Mg3CaGeN4 in Cm | r²SCAN shifted to the HSE06 gap | calculated offset of the absorption onset above the band gap: 0.45 eV | lowest photon energy with direct absorption coefficient α_dir ≥ 10 μm⁻¹: 3.69 eV | α_dir(589 nm): 0.00 per μm | ideal PCE at 0.5 μm absorber thickness (direct transitions only): 8.8 %
PtS in P42/m | r2SCAN | formation energy per atom: -0.51 eV/atom [experiment: PtS (cooperite, P42/mmc): formation enthalpy -82.4 kJ/mol (298.15 K)]
CdSiS3 in R-3 | HSE06+D3 | wavenumber of the lowest-lying optical phonon at the Brillouin zone centre (negative if imaginary): 54.79 cm⁻¹
ZrRhIrIn in I-4m2 | r2SCAN | mean net atomic charge of Zr from Bader analysis: 1.75 e | mean net atomic charge of Rh from Bader analysis: -0.85 e | mean net atomic charge of Ir from Bader analysis: -1.42 e | mean net atomic charge of In from Bader analysis: 0.53 e